| Compound | Space group | System | Theory | Surface IP [eV] |
|---|---|---|---|---|
| NbBO4 | I41/amd | (112) surface, ending in O over O and NbB, from the bulk band edges | DFT-HSE06 | 8.9 |